Calculated properties

| crystal | space group | case | theory | remark | result |
|---|---|---|---|---|---|
| ordered Hg0.5Cd0.5Se | Cm, monoclinic | - | r2SCAN+rVV10 | - | elastic stiffness C11 75.4 GPa; elastic stiffness C12 41.5 GPa; elastic stiffness C13 45.0 GPa; elastic stiffness C22 71.4 GPa; elastic stiffness C23 45.7 GPa; elastic stiffness C33 68.8 GPa |
| GeRh2S5 | P-1, triclinic | - | r2SCAN+rVV10 | - | ρ_calc 5.07 g cm⁻³; energy above the convex hull of competing phases 80 meV atom⁻¹; cohesive energy E_c 4.36 eV atom⁻¹ |
| SrLaAg10 | Pmmm | neutral La interstitial, 24-atom cell | DFT (PBEsol) | - | mean density of states in a window of roughly ±0.4 eV centred on E_F 0.554 states/eV per atom |
| SrLa2Te2F4 | I4/mmm | - | optPBE-vdW | - | min. optical phonon freq. at Γ (imag. as negative) 60.41 cm-1 |
| AgO12P3Sn2 | R-3c, rhombohedral | - | r2SCAN meta-GGA | - | calculated band gap E_g 3.06 eV |
| Cl2FLa | R3m, rhombohedral | - | HSE06+D3 | - | electron effective mass m* 1.26 m_0 |
| KLiTl2Cl8 | I-4 | - | r2SCAN+rVV10 | - | electron effective mass m* 0.59 m_0 |
| Co2Si2U | Fmmm, orthorhombic | (001) plane strained biaxially by +2% | DFT (PBEsol) | - | cell volume per atom 14.1 Å3/atom |
| Ba5Bi2OTe | P4/mmm, tetragonal | - | DFT (PBEsol) | - | electron effective mass m* 0.16 m_0 |
| Nb3S6Y | P6_3/mcm, hexagonal | - | r2SCAN shifted to the HSE06 gap | - | n(E ⊥ c) at 589 nm 5.00; c-axis refractive index at 589 nm 3.36 |
| non-crystalline hafnium aluminum oxide (Al/(Hf+Al) = 0.4) | - | - | r2SCAN+rVV10 | a learned potential made the glass | constant-volume specific heat (harmonic approximation, 100 K) 0.127 J/(g K); constant-volume specific heat (harmonic approximation, 150 K) 0.199 J/(g K); constant-volume specific heat (harmonic approximation, 200 K) 0.259 J/(g K); constant-volume specific heat (harmonic approximation, 250 K) 0.306 J/(g K); constant-volume specific heat (harmonic approximation, 300 K) 0.341 J/(g K); constant-volume specific heat (harmonic approximation, 400 K) 0.388 J/(g K) |
| Ge2LaMg | I4_1/amd, tetragonal | - | r2SCAN meta-GGA | - | ρ_calc 5.59 g cm⁻³ |
| P-31m Ta2N(10-10) on P42/nmc Zn3P2(001) | - | - | r2SCAN+rVV10 | - | shortest nearest-neighbor distance across the interface 2.45 Å; interface dipole potential step ΔV -0.17 eV |
| Bi2NiPt | P-3m1, trigonal | - | HSE06 hybrid DFT | - | min. optical phonon freq. at Γ (imag. as negative) 92.38 cm-1 |
| non-crystalline LaO (atomic ratio La:O = 40:60) | - | interstitial nitrogen, mean of the individual site values, E_F at the valence band top, Δμ = 0 relative to the N2 molecule | r2SCAN meta-GGA | the same calculation in HSE06 failed its lab check; a learned potential made the glass | formation energy in charge state +1 1.31 eV; formation energy in charge state 0 2.57 eV; formation energy in charge state -1 4.10 eV; formation energy in charge state -2 6.42 eV; formation energy in charge state -3 8.10 eV |
| F6Hg3O2Ti | R-3m, rhombohedral | - | r2SCAN+rVV10 | - | hole effective mass m_h* in the (001) plane 1.4 m_0; hole effective mass along c 12 m_0 |
| Al3CuNi12 | P4/mmm, tetragonal | - | r2SCAN + spin-orbit coupling | - | total spin magnetisation (μ₀M_spin) 0.32 T |
| AsCrTe | Pca2_1, orthorhombic | - | r2SCAN meta-GGA | - | magnitude of C_Q(As) 227 MHz; highest ν_NQR(As) 114 MHz; electric field gradient (EFG) V_zz at tellurium nuclei 35.6 ×10²¹ V/m²; asymmetry parameter η of the Te EFG tensor 0.03 |
| FeMnNiS3 | P2_1/m, monoclinic | - | r2SCAN+rVV10 | - | averaged Ni self-IFC 123 N/m; averaged Mn self-IFC 110 N/m; averaged Fe self-IFC 169 N/m; averaged S self-IFC 123 N/m |
| AgGaSSe | Cc, monoclinic | calculated at 300 K | r2SCAN meta-GGA | - | phononic part of the thermal conductivity for heat flow along the crystallographic a axis 0.76 W m-1 K-1; lattice contribution to the b-axis thermal conductivity 0.68 W m-1 K-1; phonon thermal conductivity parallel to c 0.80 W m-1 K-1 |
| At2Sn2Te | R-3m, rhombohedral | - | r2SCAN+rVV10 | - | E(VB) − E(VB−1) 1.39 eV |
| BaO6PbSn2 | Pmm2, orthorhombic | - | SevenNet-l3i5 (machine-learned potential) | - | arithmetic mean of the Voigt and Reuss shear moduli 77.19 GPa; aggregate Young's modulus Y (VRH) 191.9 GPa; ν_H 0.243; longitudinal sound speed in the polycrystalline material 5.418 km s⁻¹; polycrystalline transverse sound velocity 3.155 km s⁻¹; θ_D^el 427.2 K |
| ordered CaI0.5Cl1.5 | Cm, monoclinic | - | rVV10 | doubtful | electron effective mass m* 1.25 m_0 |
| HfInMgZr | P2/m, monoclinic | - | vdW-DF3-opt1 | - | mean density of states in a window of roughly ±0.4 eV centred on E_F 0.836 states/eV per atom |